[r2SCAN+DMFT on the frontier bands at 600 K with U = 2.5 eV and J = 0.52 eV, paramagnetic] Mg4VO5 (C2/m), u: 2.5, j: 0.52, bands: r2scan, kelvin: 600: paramagnetic gap from DMFT on the frontier bands = 1.75 eV, single-axis long-lived local moment of the paramagnetic phase with the frontier bands treated in DMFT = 2.9 μ_B